At the r2SCAN+rVV10 level, amorphous In2O3-HfO2-ZnO-Ga2O3 (molar ratio 41.9:35.3:17.6:5.1) (remark: a learned potential made the glass) shows a phonon entropy at room temperature of 2.66 k_B per atom and a zero-point vibrational energy of 61.8 meV per atom.

At the DFT-r2SCAN level, La5Al4 [C2/m] shows a distance to the convex hull of 39 meV per atom, a cohesive energy of 4.16 eV/atom, a density of states at the Fermi energy of 0.65 per eV per atom, a band-structure Sommerfeld coefficient γ_band of 13.68 mJ/(mol K²) and a volumetric mass density of 5.23 g/cc.

At the DFT-r2SCAN level, Cl1 Mo1 O4 Tb1 [C2/m] shows a molar heat capacity at constant volume at 50 K of 34.3 J/(mol K), a molar heat capacity at constant volume at 100 K of 77.0 J/(mol K), a molar heat capacity at constant volume at 200 K of 119.0 J/(mol K), a molar heat capacity at constant volume at 298 K of 137.9 J/(mol K), a molar heat capacity at constant volume at 600 K of 161.0 J/(mol K) and a molar heat capacity at constant volume at 1000 K of 169.4 J/(mol K).

According to DFT-r2SCAN, A15 Nb3Rh has a wavenumber of the lowest-lying optical phonon at the Brillouin zone centre (negative if imaginary) of 109.8 cm^-1, a coefficient of linear expansion at room temperature averaged over the three principal axes of 5.688 ppm/°C, an overall Grueneisen parameter (T = 300 K) of 1.554, a Cp (300 K) of 97.32 J/(mol K) and an entropy S at T = 298.15 K of 132.64 J/(mol K).

At the PET-OMAD-S (machine-learned potential) level, Hf1 Mg1 Pd2 [Fm-3m] shows a wavenumber of the lowest-lying optical phonon at the Brillouin zone centre (negative if imaginary) of 98.19 cm^-1, a coefficient of linear expansion at room temperature averaged over the three principal axes of 12.45 ppm/°C, an overall Grueneisen parameter (T = 300 K) of 2.082, a Cp (300 K) of 97.36 J/(mol K) and an entropy S at T = 298.15 K of 154.36 J/(mol K).

According to DFT-r2SCAN, La3 N1 O2 [Pnma] has a distance to the convex hull of 13 meV per atom, a cohesive energy of 6.31 eV/atom, a density of states at the Fermi energy of 0.34 per eV per atom, a band-structure Sommerfeld coefficient γ_band of 4.74 mJ/(mol K²) and a volumetric mass density of 7.30 g/cc.

At the r2SCAN+U level, Cr1 F5 Mn1 [C2/c] shows a molar heat capacity at constant volume at 50 K of 28.7 J/(mol K), a molar heat capacity at constant volume at 100 K of 72.8 J/(mol K), a molar heat capacity at constant volume at 200 K of 122.5 J/(mol K), a molar heat capacity at constant volume at 298 K of 144.9 J/(mol K), a molar heat capacity at constant volume at 600 K of 165.9 J/(mol K) and a molar heat capacity at constant volume at 1000 K of 171.5 J/(mol K).

According to DFT-r2SCAN, Ir9 Sc2 Y1 [R-3m] has a distance to the convex hull of 74 meV per atom, a cohesive energy of 6.95 eV/atom, a density of states at the Fermi energy of 1.06 per eV per atom, a band-structure Sommerfeld coefficient γ_band of 30.0 mJ/(mol K²), a volumetric mass density of 15.66 g/cc and a spin-orbit-corrected formation energy per atom of -0.613 eV/atom.

According to PBEsol+DMFT, Ti4PbSiN2 [P-6m2] has a γ of 17.280 mJ/(mol K²).

According to DFT-r2SCAN, In5 La3 Ni1 [P-62m] has a distance to the convex hull of 9 meV per atom, a cohesive energy of 3.78 eV/atom, a density of states at the Fermi energy of 0.44 per eV per atom, a band-structure Sommerfeld coefficient γ_band of 9.36 mJ/(mol K²) and a volumetric mass density of 7.30 g/cc.

At the DFT-r2SCAN level, C3 Hf2 Sn3 Ti4 [C2/c] shows a distance to the convex hull of 13 meV per atom, a cohesive energy of 6.14 eV/atom, a density of states at the Fermi energy of 0.42 per eV per atom, a band-structure Sommerfeld coefficient γ_band of 11.9 mJ/(mol K²), a volumetric mass density of 8.28 g/cc and a spin-orbit-corrected formation energy per atom of -0.798 eV/atom.

At the PBEsol+DMFT level, Ga2 La2 N2 Pd1 Pt1 [P2_1/m] ((2+2) SL) shows a γ of 5.608 mJ/(mol K²).

At the DFT-r2SCAN level, Mo2Mn3Ni [P63/mmc] shows a distance to the convex hull of 153 meV per atom, a cohesive energy of 4.21 eV/atom, a density of states at the Fermi energy of 0.71 per eV per atom, a band-structure Sommerfeld coefficient γ_band of 9.96 mJ/(mol K²) and a volumetric mass density of 8.66 g/cc.

According to r2SCAN, harmonic, at constant volume, Bi1 Ga1 O3 [Pmc2_1] has a harmonic heat capacity CV at 298 K (r2SCAN) of 99.5 J/(mol K).

At the r2SCAN+rVV10 level, As1 Bi2 Se1 Y4 [P2/m] shows a distance to the convex hull of 42 meV per atom, a cohesive energy of 5.06 eV/atom, a density of states at the Fermi energy of 0.26 per eV per atom, a band-structure Sommerfeld coefficient γ_band of 4.80 mJ/(mol K²), a volumetric mass density of 7.01 g/cc and a spin-orbit-corrected formation energy per atom of -1.523 eV/atom.

According to DFT-r2SCAN, ThCr2Si2-type LaCo2Si2 [I4/mmm] has a molar heat capacity at constant volume at 50 K of 23.0 J/(mol K), a molar heat capacity at constant volume at 100 K of 60.0 J/(mol K), a molar heat capacity at constant volume at 200 K of 98.0 J/(mol K), a molar heat capacity at constant volume at 298 K of 111.0 J/(mol K), a molar heat capacity at constant volume at 600 K of 121.0 J/(mol K) and a molar heat capacity at constant volume at 1000 K of 123.5 J/(mol K).

According to DFT-r2SCAN, P2 Pd7 Y1 [I4/mmm] has a distance to the convex hull of 63 meV per atom, a cohesive energy of 4.65 eV/atom, a density of states at the Fermi energy of 0.44 per eV per atom, a band-structure Sommerfeld coefficient γ_band of 10.4 mJ/(mol K²) and a volumetric mass density of 9.30 g/cc.

At the r2SCAN+rVV10 level, amorphous ZrO2-Nb2O5-La2O3 (molar ratio 66.7:20:13.3) (remark: a learned potential made the glass) shows a phonon entropy at room temperature of 2.43 k_B per atom and a zero-point vibrational energy of 66.6 meV per atom.

According to PBEsol+DMFT, Ga4 Mn8 Ta3 Ti1 [Pm-3m] has a γ of 151.94 mJ/(mol K²).

At the DFT-r2SCAN level, Au5Sn alloyed with In at 1 of 4 Sn positions shows a ΔV/V on formation from the elements of -4.38 %, a ΔHf of -0.0445 eV/atom and an energy relative to competing phases of 0.0276 eV/atom.

According to DFT-r2SCAN, Ga1 Si1 Ti4 [P4/mcc] has a distance to the convex hull of 49 meV per atom, a cohesive energy of 4.91 eV/atom, a density of states at the Fermi energy of 0.72 per eV per atom, a band-structure Sommerfeld coefficient γ_band of 10.20 mJ/(mol K²) and a volumetric mass density of 5.03 g/cc.

According to r2SCAN+U+rVV10, As1 Cu2 F6 [C2/c] has a distance to the convex hull of 144 meV per atom, a density of states at the Fermi energy of 0.24 per eV per atom, a band-structure Sommerfeld coefficient γ_band of 5.04 mJ/(mol K²) and a volumetric mass density of 4.41 g/cc.

At the DFT-r2SCAN level, Gd1 Mg1 [P4/mmm] shows a distance to the convex hull of 0.0 meV per atom, a cohesive energy of 2.96 eV/atom, a density of states at the Fermi energy of 0.72 per eV per atom, a band-structure Sommerfeld coefficient γ_band of 3.40 mJ/(mol K²) and a volumetric mass density of 5.33 g/cc. In the lab, Gd1 Mg1 (CsCl type, Pm-3m) shows a density of 5.442 g/cm³ (powder, 302 K, X-ray diffraction).

According to PBEsol, harmonic, at constant volume, Ge2 Ir4 Sr1 [P4_2/mnm] (element: Ge) has a vibrational heat capacity at 298 K from PBEsol harmonic phonon calculations of 165.9 J/(mol K).

At the PBEsol+DMFT level, vanadium disulfide (VS2) [P4_2/mnm] shows a γ of 9.279 mJ/(mol K²).

At the DFT-r2SCAN level, Ca2 Ga1 Pt4 Sn3 [P-4m2] shows a distance to the convex hull of 60 meV per atom, a cohesive energy of 4.76 eV/atom, a density of states at the Fermi energy of 0.46 per eV per atom, a band-structure Sommerfeld coefficient γ_band of 10.9 mJ/(mol K²), a volumetric mass density of 9.97 g/cc and a spin-orbit-corrected formation energy per atom of -0.784 eV/atom.

At the r2SCAN, harmonic level, Ag1 Li1 Lu2 Mg8 S12 [C2] (element: Ag) shows a ratio of the frequencies just above and just below the lowest phonon gap in r2SCAN (1 for a gapless spectrum) of 1.09, a zero-point energy (r2SCAN) of 38.6 meV per atom, a phonon entropy at 298 K calculated with r2SCAN of 682 J/(mol K), an Ag phonon band center from r2SCAN of 62 cm^-1, a r²SCAN average force constant of silver of 30 N/m and a 1D u_rms(Ag) at 0 K (r2SCAN) of 0.052 Å.

At the DFT-r2SCAN level, Ni5 Sn5 Ta1 Ti4 [R3m] shows a distance to the convex hull of 14 meV per atom, a cohesive energy of 4.91 eV/atom, a density of states at the Fermi energy of 0.29 per eV per atom, a band-structure Sommerfeld coefficient γ_band of 10.3 mJ/(mol K²), a volumetric mass density of 8.08 g/cc and a spin-orbit-corrected formation energy per atom of -0.496 eV/atom.

According to DFT-r2SCAN, Cu3Mn3S8 [R-3m] has a distance to the convex hull of 23 meV per atom, a cohesive energy of 3.85 eV/atom, a density of states at the Fermi energy of 0.33 per eV per atom, a band-structure Sommerfeld coefficient γ_band of 10.9 mJ/(mol K²) and a volumetric mass density of 4.30 g/cc.

According to DFT-PBEsol, CsCl-type ScZn has a coefficient of linear expansion at room temperature averaged over the three principal axes of 12.08 ppm/°C, an overall Grueneisen parameter (T = 300 K) of 1.349, a Cp (300 K) of 49.38 J/(mol K) and an entropy S at T = 298.15 K of 71.12 J/(mol K).

According to DFT-r2SCAN, In1 Y1 [P4/mmm] has a distance to the convex hull of 8 meV per atom, a cohesive energy of 3.87 eV/atom, a density of states at the Fermi energy of 0.53 per eV per atom, a band-structure Sommerfeld coefficient γ_band of 2.50 mJ/(mol K²) and a volumetric mass density of 6.42 g/cc.

At the r2SCAN+rVV10 level, amorphous SiO2-Al2O3-MgO (molar ratio 59:20.5:20.5) (remark: a learned potential made the glass) shows a phonon entropy at room temperature of 1.71 k_B per atom and a zero-point vibrational energy of 96.2 meV per atom.